{"compound": "Pt2Mo-type VNi2", "space_group": "Immm", "method": "r2SCAN", "volume of the unit cell (Z = 2) [Å³]": 66.60}
{"compound": "TlGeBr₂Cl", "space_group": "Cm", "method": "r2SCAN+rVV10", "unit cell volume (10 atoms) [Å³]": 323.0}
{"compound": "AgNaIn2Se4", "space_group": "I-42m", "method": "HSE06", "unit cell volume [Å³]": 468.5, "number of atoms in the cell": 16}
{"compound": "RaEu2F8", "space_group": "C2/m", "method": "r2SCAN", "unit-cell volume [Å³]": 333.1, "number of atoms in the cell": 22, "volume per atom [Å³]": 15.14}
{"compound": "Ga₃AlSb₄", "space_group": "Amm2", "method": "PBEsol", "volume of the unit cell [Å³]": 460.3, "number of formula units Z": 2, "volume per atom [Å³]": 28.77}
{"compound": "Y₆C₂O₂N", "space_group": "C2/m", "method": "HSE06", "unit-cell volume (22 atoms) [Å³]": 365.6}
{"compound": "VWSi₂", "space_group": "P4/nmm", "method": "r2SCAN", "cell volume (80 atoms) [Å³]": 1077}
{"compound": "Sr₂LuBiO₆", "space_group": "Fm-3m", "method": "OFR2", "volume of the conventional unit cell (40 atoms) [Å³]": 593.9, "volume per atom [Å³]": 14.85}